Au$_{2}$Pd in I4/mmm, No. 139
functional: r2SCAN meta-GGA
atomic volume: 16.6 Å3/atom

Cu4As in I4/m, +2.4% uniaxial strain along [110]
functional: HSE06 hybrid DFT
computed band-gap energy: 0.00 eV

HgS in I$\bar{4}$3m, No. 217
functional: r2SCAN+rVV10 shifted to the HSE06 gap
long-wavelength refractive index: 2.55
high-frequency dielectric constant: 6.51
n(589 nm): 2.65
direct optical absorption onset E$_{onset}$ at 1 μm⁻¹: 1.19 eV
computed E$_{onset}$ − E$_{g}$: 0.11 eV
direct optical absorption onset E$_{onset}$ at 10 μm⁻¹: 2.22 eV
measured: HgS (α (cinnabar, hexagonal), P3121): refractive index = 2.8; HgS (β, cubic, F-43m): electronic permittivity = 11.3

antiperovskite SnCo$_{3}$C
functional: r2SCAN meta-GGA
shear modulus: 104 GPa
modulus of elasticity: 271 GPa

GaZnAsS in R3m, No. 160, (0001) plane strained biaxially by +2.25%
functional: MACE-MPA-0 (machine-learned potential)
atomic volume: 22.9 Å3/atom

FeB-type ZrGe
functional: r2SCAN meta-GGA
average linear thermal expansion coefficient at 300 K: 9.3 ppm/°C
mean coefficient of linear thermal expansion from 300 to 1000 K: 9.9 ppm/°C
fully quasi-harmonic thermal expansion coefficient at 300 K: 9.8 ppm/°C
electronic thermal expansion coefficient α$_{el}$: 0.1 ppm/°C
Grüneisen parameter γ at 300 K: 1.74
(∂P/∂T)_V at 300 K: 3.6 MPa/K

Ru$_{5}$V$_{2}$ZrB$_{2}$ in P4/mbm, No. 127
functional: r2SCAN meta-GGA
Zr-4d N(E$_{F}$) per eV per Zr atom: 0.092
V-3d N(E$_{F}$) per eV per V atom: 0.45
Ru-4d N(E$_{F}$) per eV per Ru atom: 0.21
B-2p N(E$_{F}$) per eV per B atom: 0.074

In5AlI8 in F-43m
functional: r2SCAN+rVV10
computed band-gap energy: 2.36 eV

defect chalcopyrite Al$_{2}$HgSe$_{4}$ in I$\bar{4}$, No. 82, hole carriers
functional: r2SCAN with spin–orbit coupling
Seebeck coefficient α for a doping density of 1e+18/cm³ at 600 K: 760 μV/K
Seebeck coefficient α for a doping density of 1e+19/cm³ at 600 K: 562 μV/K
Seebeck coefficient α for a doping density of 1e+20/cm³ at 600 K: 366 μV/K
Seebeck coefficient α for a doping density of 1e+21/cm³ at 600 K: 183 μV/K

SnMgLa in P6$_{3}$/mmc, No. 194
functional: r2SCAN meta-GGA
5d orbital population per La atom (occupied states): 2.5
mean energy of the filled lanthanum 5d states measured from the Fermi level: -1.87 eV
4f orbital population per La atom (occupied states): 0.1
mean energy of the filled lanthanum 4f states measured from the Fermi level: -1.47 eV
5s orbital population per Sn atom (occupied states): 1.5
mean energy of the filled tin 5s states measured from the Fermi level: -7.69 eV

a-HfO$_{2}$ with a CaNi metal gate
functional: r2SCAN with HSE06 band edges
remark: a learned potential made the glass; doubtful
p-type Schottky barrier height: 4.57 eV

(100) GeSi$_{2}$O$_{6}$ surface in P4$_{2}$/mnm, No. 136, against: GaAs
functional: band alignment (HSE06, as a correction to r2SCAN+rVV10)
remark: about 0.8 eV less on a face of like energy
hole barrier height Φ$_{h}$ from GaAs (HSE06, most stable facet): 4.33 eV

C$_{11}$H$_{10}$Cu$_{2}$I$_{2}$N$_{2}$S in P$\bar{1}$, No. 2, Vac$_{\mathrm{H}}$ defect, Wyckoff position 2i (0.02, 0.3, 0.03), chemical potentials set by the decomposition products
functional: r2SCAN+rVV10 with HSE06 band edges
remark: further charges may be stable
defect formation enthalpy with the Fermi energy at midgap: 2.12 eV

AuAgScCa in F$\bar{4}$3m, No. 216
functional: r2SCAN meta-GGA
3d orbital population per Sc atom (occupied states): 1.9
mean energy of the filled scandium 3d states measured from the Fermi level: -1.70 eV
4d orbital population per Ag atom (occupied states): 9.8
mean energy of the filled silver 4d states measured from the Fermi level: -5.23 eV
5d orbital population per Au atom (occupied states): 9.7
mean energy of the filled gold 5d states measured from the Fermi level: -4.87 eV

FeBaSi$_{4}$O$_{10}$ in P4/ncc, No. 130
functional: r2SCANh
computed smallest valence-to-conduction band separation at the same k-point: 3.67 eV

Rh$_{7}$CrMn$_{6}$La$_{2}$O$_{24}$ in R$\bar{3}$, No. 148
functional: HSE06 hybrid DFT
remark: the magnetic order is undecided
net magnetization: 0.07 μB per atom

VLi$_{2}$O$_{2}$F in C2/m, No. 12
functional: r2SCAN+U
hole effective mass along [100]: 1.7 m_e
m$_{h}$* (∥ b): 3.3 m_e

Cr$_{5}$InS$_{8}$ in P1, No. 1
functional: r2SCAN meta-GGA
elastic constant C$_{44}$: 39.3 GPa
elastic constant C$_{55}$: 46.2 GPa
elastic constant C$_{66}$: 33.5 GPa
elastic constant C$_{14}$: -8.1 GPa
elastic constant C$_{15}$: -0.7 GPa
elastic constant C$_{16}$: 1.2 GPa

YBi3O6 in Ia-3
functional: r2SCAN+U
net magnetization: 0.00 μB per atom

Sn$_{4}$S$_{7}$Te in Pm, No. 6
functional: r2SCAN+D3(BJ)
frequency of the lowest Γ-point optical mode (negative values denote imaginary frequencies): 24.75 cm^-1

Sc6Ga5Al in Immm
functional: r2SCAN meta-GGA
atomic volume: 18.7 Å3/atom

SnSe(010) (Cmcm)/SiB$_{3}$(100) (Imma) interface
functional: r2SCAN+rVV10 with HSE06 band edges
barrier height for holes going from SnSe to SiB$_{3}$: 1.19 eV
barrier height for electrons going from SiB$_{3}$ to SnSe: -0.512 eV

Cu$_{2}$YCa in P4/mmm, No. 123
functional: r2SCAN meta-GGA
electric field gradient (EFG) V$_{zz}$ at calcium nuclei: -1.36 ×10²¹ V/m²
EFG asymmetry parameter η at the Ca site: 0.00
size of the Ca NMR quadrupolar coupling C$_{Q}$: 1.34 MHz
maximum calcium nuclear quadrupole resonance (NQR) frequency: 0.287 MHz
electric field gradient (EFG) V$_{zz}$ at yttrium nuclei: 1.80 ×10²¹ V/m²
EFG asymmetry parameter η at the Y site: 0.00

SnAgScS$_{4}$ in Imma, No. 74
functional: HSE06 hybrid DFT
computed band-gap energy: 0.97 eV

amorphous Fe74Si14Zr12
functional: r2SCAN meta-GGA
remark: a learned potential made the glass
gravimetric density: 7.086 g/cm3
CN_avg: 12.435
average bond length d$_{avg}$: 2.656 Å
energy of formation: -0.076 eV per atom

(110) ZnAgGd$_{2}$ surface in P4/mmm, No. 123, 5.1 Å thin film
functional: r2SCAN meta-GGA
net magnetization: 4.09 μB per atom

UEuBa$_{2}$O$_{6}$ in P2$_{1}$/c, No. 14
functional: r2SCAN meta-GGA
5p orbital population per Ba atom (occupied states): 5.9
mean energy of the filled barium 5p states measured from the Fermi level: -12.85 eV
5d orbital population per Eu atom (occupied states): 1.1
mean energy of the filled europium 5d states measured from the Fermi level: -4.10 eV
4f orbital population per Eu atom (occupied states): 6.3
mean energy of the filled europium 4f states measured from the Fermi level: -0.90 eV

Th$_{6}$As$_{2}$P$_{3}$S in C2/m, No. 12
functional: r2SCAN+rVV10
Bader volume averaged over Th sites: 23.1 Å³
Bader volume averaged over As sites: 29.6 Å³
Bader volume averaged over P sites: 27.1 Å³
Bader volume averaged over S sites: 26.0 Å³

TiBO$_{3}$ in C2/c, No. 15
functional: r2SCAN+U
m$_{h}$* (⊥ bc plane): 3.0 m_e
m$_{h}$* along c: 5.9 m_e
m$_{h}$* (∥ b): 6.3 m_e

Ti(0001) on TaSi2(0001) (C40 structure)
functional: r2SCAN+rVV10
remark: this method failed its lab check
work of separation W$_{sep}$: 5.03 J m⁻²
metal–substrate work of adhesion W$_{a}$ (not exceeding 2σ_metal): 4.81 J m⁻²
wetting angle: 0 °

C3H8Cl5N2NaO2Os in P-1
functional: r2SCAN+rVV10 shifted to the HSE06 gap
computed E$_{onset}$ − E$_{g}$: 0.62 eV
direct optical absorption onset E$_{onset}$ at 10 μm⁻¹: 2.66 eV
direct contribution to the absorption coefficient at 589 nm: 0.00 per μm
theoretical maximum power conversion efficiency of a 0.5 μm thick solar cell from direct absorption: 9.8 %

Co$_{2}$Fe$_{3}$Ti$_{4}$ in P$\bar{3}$m1, No. 164
functional: r2SCAN meta-GGA
unscreened plasma frequency: 3.42 eV
square root of the mean-square Fermi velocity: 3.82 ×10⁵ m/s
product of electrical resistivity ρ and carrier mean free path λ: 16.8 ×10⁻¹⁶ Ω m²
smallest intraband plasma frequency: 3.12 eV
maximum Drude plasma frequency: 3.57 eV
ρλ product along the best axis: 15.7 ×10⁻¹⁶ Ω m²